Dy3Au3Sb4 (I-43d); HSE06 (remark: 4f levels left out); computed band gap 0.95 eV
LaYSiS5 (P212121); r2SCAN+rVV10; density 3.60 g/cm³; energy above competing phases 73 meV/atom; cohesive energy 5.40 eV/atom
RbRaAs (Pnma); AFQMC on the volume (with the RPA's size correction); bulk modulus by AFQMC 16 GPa; volume by AFQMC 40.85 Å³ per atom; correction by AFQMC to the volume -2.0 %
ScRhSb (F-43m); r²SCAN; mean Bader charge (Sc) 1.61 e; mean Bader charge (Rh) -1.28 e; mean Bader charge (Sb) -0.33 e
Li2Ge2S3 (C2/m); PBEsol; volume 20.1 Å³/atom
MgZn2Al6 (C2/m); r²SCAN; width of hyperbolic range 0.00 eV; mean interband ε2 from 800 to 2500 nm 61
ordered In0.25Ga0.75P0.5Sb0.5 (P-4m2), -3% (001) biaxial strain; PBEsol; lowest optical phonon at the zone centre (negative if imaginary) 43.11 cm⁻¹
(110)-oriented NbMoCr2C2 surface (P4mm), slab thickness = 6.5 Å; r²SCAN; mean distance to the nearest neighbour 2.009 Å; distance between the film's outermost nuclei 4.681 Å; shortest distance between two atoms 1.934 Å
Ba3Zr2Se7 (I4/mmm); r2SCAN+rVV10; mean Bader charge (Ba) 1.52 e; mean Bader charge (Zr) 2.05 e; mean Bader charge (Se) -1.24 e
spinel Co2SiO4; r2SCAN+U; Curie Weiss temperature 68 K [observed: Co2SiO4 (orthorhombic, Pnma): Curie-Weiss temperature -65 K]
La3Cu3Sb4 (I-43d); r²SCAN; computed least direct gap 0.42 eV
Bi2O2Se (C2/c), mobile holes (h⁺); HSE06 + spin-orbit coupling; highest power factor over relaxation time (300 K) 26 ×10¹⁰ W/(m K² s); highest power factor over relaxation time (600 K) 50 ×10¹⁰ W/(m K² s); highest power factor over relaxation time (900 K) 62 ×10¹⁰ W/(m K² s)
AuZn3Ga (P21); r²SCAN; interband ε2 (3 eV) 13; interband ε2 (5 eV) 2.8
ordered Ba0.25Sr0.25Ca0.5Te (P2/m), at a temperature of 300 K; r2SCAN+rVV10; lattice thermal conductivity within one 100 nm grain (a) 3.0 W/(m K); lattice thermal conductivity within one 100 nm grain (b) 3.1 W/(m K); lattice thermal conductivity within one 100 nm grain (c) 3.0 W/(m K)
C26H30N4O9 (C2); HSE06; computed band gap 3.70 eV
(20-23)-oriented PrAgSn surface (P63mc); r²SCAN; surface energy 1.12 J/m2
Na6CoSe4 (P63mc); r²SCAN; largest spin moment within a sphere 2.38 μB; mean spin splitting in the top 1 eV of filled states 0.005 eV; mean spin splitting in the bottom 1 eV of empty states 0.001 eV; best other order less best altermagnet -0.6 meV per magnetic atom
Pd8Sn2Sb (C2/m); r²SCAN; unscreened plasma energy of free electrons 5.23 eV; least unscreened plasma energy over polarisations 4.64 eV; plasmonic quality −ε1/ε2 at 633 nm 0.29; sunlight absorbed by an opaque piece 37 %; daylight through a 10 nm film 32 %; width of hyperbolic range 0.00 eV
BaSrCaSeO6 (F-43m); r²SCAN (remark: signs depend on the cell's orientation); Pockels coefficient (r41) -0.63 pm/V
FrInS2 (C2/c); MS1; electron effective mass 0.33 m_e
cubic Ag(100) on a cubic KHgF3(100) substrate; r2SCAN+rVV10 (remark: this method failed a lab check: work of separation); work of separation 1.58 J/m²
Y5IrS4 (I4/mmm); r²SCAN; states at the Fermi level per eV per atom of its element (Y 4d) 0.64; states at the Fermi level per eV per atom of its element (Ir 5d) 0.21; states at the Fermi level per eV per atom of its element (S 3p) 0.057
Y3CoC4 (P-1); r²SCAN; nearest neighbours (C–C) 1.35 Å; nearest neighbours (Co–C) 1.79 Å; nearest neighbours (Y–C) 2.40 Å
Bi2Fe2O7 (Fd-3m); r2SCAN+U; field gradient Vzz (Bi) -24.9 ×10²¹ V/m²; field gradient's asymmetry (Bi) 0.00; quadrupole coupling size (Bi) 254 MHz; highest NQR line (Bi) 42.4 MHz; field gradient Vzz (Fe) 1.51 ×10²¹ V/m²; field gradient's asymmetry (Fe) 0.00